First-principles data

With r²SCAN, we obtain for Ba4Y2Cu7O15 (Cmmm) a conventional cell volume (Z = 2) of 746.5 Å³ and a volume per atom of 13.33 Å³.

With PBEsol, we obtain for ZrSi₄CGe₄ (#8) a volume of the unit cell of 384.8 Å³ and a number of atoms in the cell of 20.

With HSE06, we obtain for KCs₂HS₂O₈ (#12) a unit cell volume of 498.1 Å³ and a number of atoms in the cell of 28.

Calculations on Pb₄BaS₅ (#71) with PBEsol yield a unit cell volume of 537.3 Å³ and a number of formula units Z of 2.

Calculations on Sr2Pd3PtAs4 (P-4m2) with r²SCAN yield a volume of the conventional unit cell (Z = 1) of 200.1 Å³ and a volume per atom of 20.01 Å³.

With PBEsol, we obtain for NiTi₃ (#123) a volume of the conventional unit cell (4 atoms) of 58.79 Å³ and a volume per atom of 14.70 Å³.

Calculations on ZnTi₂N (#63) with r²SCAN yield a cell volume V of 201.3 Å³ and a number of formula units Z of 4.

Calculations on Li₂KAs (#166) with vdW-DF2 yield a cell volume (hexagonal axes, Z = 3) of 297.5 Å³.

Calculations on MgCrF6 (R-3) with r²SCAN yield a volume of the conventional unit cell (hexagonal axes, Z = 3) of 288.0 Å³ and a volume per atom of 12.00 Å³.

Calculations on Mg₂CaSb₂ (#164) with PBEsol+D3(BJ) yield a unit cell volume (5 atoms) of 132.5 Å³.

Calculations on Hf₃Y₃La (#38) with MS0 yield a conventional cell volume of 776.4 Å³ and a number of atoms in the cell of 28.

Calculations on Ba₄H₃FCl₄ (#121) with PBE yield a unit cell volume of 573.6 Å³ and a number of formula units Z of 2.

With r²SCAN, we obtain for PbAg₂PBr (#65) a unit cell volume (Z = 2) of 253.3 Å³.

With MACE-MPA-0 (machine-learned potential), we obtain for In2PbMnCl6 (R-3) a cell volume (hexagonal axes) of 911.3 Å³ and a number of atoms in the cell of 30.

With SevenNet-l3i5+D3(BJ) (machine-learned potential), we obtain for HgZn₇Se₂Te₄S₂ (#1) a unit-cell volume (16 atoms) of 406.7 Å³.

With r²SCAN, we obtain for AuCs₃Ge₄ (#59) a unit-cell volume of 589.1 Å³ and a number of formula units Z of 2.

With optB88-vdW, we obtain for Hf2Zr2CN (Cmmm) a conventional cell volume (Z = 2) of 194.0 Å³ and a volume per atom of 16.17 Å³.

With r²SCAN, we obtain for HgNa (#221) a volume of the conventional unit cell of 49.68 Å³ and a number of atoms in the cell of 2.

Calculations on Ni₃Mg₂As (#166) with r²SCAN yield a unit cell volume (hexagonal axes, 18 atoms) of 241.6 Å³.

With MACE-MPA-0 (machine-learned potential), we obtain for Mn2GeB (Pmn21) a volume of the conventional unit cell of 89.50 Å³, a number of formula units Z of 2 and a volume per atom of 11.19 Å³.

Calculations on Am₂RaFr₂O₇ (#139) with r²SCAN yield a cell volume of 465.4 Å³, a number of atoms in the cell of 24 and a volume per atom of 19.39 Å³.

With r²SCAN, we obtain for MgTlBi (F-43m) a cell volume (Z = 4) of 361.5 Å³.

With PBEsol, we obtain for V₃C₂H (#166) a unit cell volume (hexagonal axes) of 150.7 Å³ and a number of atoms in the cell of 18.

With SevenNet-l3i5 (machine-learned potential), we obtain for In2ZrCl6 (P-3m1) a unit cell volume of 292.7 Å³ and a number of formula units Z of 1.

With PBEsol, we obtain for lead(II) telluride (#221) a volume of the conventional unit cell of 59.67 Å³, a number of formula units Z of 1 and a volume per atom of 29.84 Å³.

Calculations on Cs2Ca2BrCl5 (I422) with r²SCAN+rVV10 yield a conventional cell volume of 631.6 Å³, a number of atoms in the cell of 20 and a volume per atom of 31.58 Å³.

With LDA, we obtain for GaAl₃As₄ (#215) a conventional cell volume of 179.0 Å³ and a number of formula units Z of 1.

Calculations on Al₂AgKTe₄ (#142) with r²SCAN yield a cell volume of 4463 Å³ and a number of atoms in the cell of 128.

With r²SCAN+rVV10, we obtain for ZrPdSrTe₃ (#11) a volume of the unit cell (Z = 2) of 332.6 Å³.

With r²SCAN, we obtain for PbCsSe₃ (#2) a volume of the conventional unit cell of 386.8 Å³ and a number of atoms in the cell of 10.

Calculations on Pt₄Ta₄SiGe₃ (#8) with MACE-MPA-0 (machine-learned potential) yield a unit cell volume of 396.3 Å³ and a number of atoms in the cell of 24.

With HSEsol, we obtain for Cd₃HgTe₄ (#215) a volume of the conventional unit cell of 271.6 Å³ and a number of formula units Z of 1.